According to r2SCAN with spin–orbit coupling, CoNiPd6 (P4/mmm) has a nickel orbital moment m_orb for S ∥ c of 0.096 μB, an orbital moment per Co atom (M ∥ a) of 0.091 μB and an orbital moment per Ni atom (M ∥ a) of 0.098 μB.

At the r2SCAN with spin–orbit coupling level, RuPd3Pt4 (I4/mmm) shows an orbital moment per Pt atom (M ∥ a) of 0.006 μB.

According to r2SCAN with spin–orbit coupling, Sc2FeRh5B2 (P4/mbm) has a scandium orbital moment m_orb for S ∥ c of -0.003 μB.

According to r2SCAN with spin–orbit coupling, ZnMn2Te4 (Fd-3m) has an orbital moment per Mn atom (M ∥ a) of 0.036 μB and an orbital moment per Te atom (M ∥ a) of 0.019 μB.

According to r2SCAN with spin–orbit coupling, CuNiGeS4 (Imma) has an orbital moment per Cu atom (M ∥ a) of 0.004 μB and an orbital moment per Ni atom (M ∥ a) of 0.042 μB.

According to r2SCAN with spin–orbit coupling, MnCoSi (P-62m) has an orbital moment per Co atom (M ∥ a) of 0.040 μB.

At the r2SCAN with spin–orbit coupling level, V(BF4)2 (C2/c) shows an orbital magnetic moment of vanadium with spins along the b axis of -0.028 μB.